Sr2ZnNSb (space group P2_1/m), Cd_Zn, 1-in-8 replacement; PBEsol; substitution energy 0.7 eV
Mg3Y3PtSi2 (space group P31m), As_Si, 1-in-12 replacement; PET-OMAD-S (machine-learned potential); substitution energy -1.2 eV
Nb2V3Fe (space group R-3m), Mo_Fe, 1-in-4 replacement; MS-B86bl (remark: doubtful: it includes the strain energy of another functional's geometry); substitution energy 0.1 eV
Mn2Cl2BrI (space group Cm), Cu substituting for Mn (next to 3 Br and 3 Cl), 1 in 8; HSE06 (remark: doubtful: it includes the strain energy of another functional's geometry); substitution energy 2.9 eV
Fe11Si5 (space group Pm-3m), Ge substituting for Fe (next to 8 Fe), 1 in 22; PBEsol; substitution energy 0.1 eV
BaAu2SiSe4 (space group I222), Ga substituting for Si, 1 in 4; MS1 (remark: doubtful: it includes the strain energy of another functional's geometry); substitution energy 0.0 eV
LiAuP2 (space group Cc), Zn substituting for Au, 1 in 10; AM05 (remark: doubtful: it includes the strain energy of another functional's geometry); substitution energy 0.7 eV
Sc2TiRu3Si3 (space group Cm), Sb_Si (next to 3 Ru, 4 Sc and 2 Ti), 1-in-9 replacement; r2SCAN; substitution energy 1.0 eV
Sr3ScTa2O9 (space group P-3m1), Ba substituting for Sr (site 2 of 2), 1 in 6; r2SCAN+SOC (remark: doubtful: it includes the strain energy of another functional's geometry); substitution energy -0.1 eV
YSc3Cu4 (space group P4/mmm), Zr substituting for Sc (site 3 of 3), 1 in 12; r2SCAN; substitution energy 0.3 eV
MgPtSn (space group P-62m), Ni_Pt (next to 3 Mg and 6 Sn), 1-in-9 replacement; PBEsol; substitution energy 0.8 eV
Nb3V8Mo (space group P3m1), Ti_Nb (next to 4 Nb and 12 V), 1-in-9 replacement; MACE-MPA-0 (machine-learned potential); substitution energy 0.4 eV
Hf2Co3NiSi4 (space group P-4m2), Ta substituting for Hf, 1 in 8; r2SCAN (remark: doubtful: it includes the strain energy of another functional's geometry); substitution energy 1.4 eV
Hf4CuSi (space group P4/mcc), Nb_Hf, 1-in-16 replacement; PBEsol; substitution energy 0.1 eV
tetragonal PbTiO3, P_Pb, 1-in-8 replacement; TM (remark: doubtful: it includes the strain energy of another functional's geometry); substitution energy 1.2 eV
Zr2Sn (space group P6_3/mmc), Hf_Zr (11-fold site), 1-in-24 replacement; r2SCAN; substitution energy 0.3 eV
In6TeS3Se2 (space group P3m1), O_S (site 2 of 3), 1-in-9 replacement; r2SCAN+D3(BJ); substitution energy -0.6 eV
Pb7SSe2Te4 (space group P1), Bi substituting for Te (site 4 of 4), 1 in 8; SG4 (remark: doubtful: it includes the strain energy of another functional's geometry); substitution energy 1.4 eV
CaTi2O4 (space group Cmcm), Se_O (next to 2 Ca and 3 Ti), 1-in-24 replacement; SOGGA (remark: doubtful: it includes the strain energy of another functional's geometry); substitution energy 6.0 eV
zinc-blende LiBr, I_Br, 1-in-27 replacement; HSE06; substitution energy 0.7 eV
InGa3PSb3 (space group R3m), Ge substituting for Ga, 1 in 12; HSE06 (remark: doubtful: it includes the strain energy of another functional's geometry); substitution energy 1.4 eV
Hf4CuGaC2 (space group P-6m2), Li_Cu, 1-in-4 replacement; MS0 (remark: doubtful: it includes the strain energy of another functional's geometry); substitution energy 0.6 eV
D022 NbPd3, Y_Nb, 1-in-9 replacement; PET-MAD-S 1.6 (machine-learned potential); substitution energy -1.7 eV
YAlC (space group Cmcm), Ge substituting for Al, 1 in 12; HSE06 (remark: doubtful); substitution energy 0.7 eV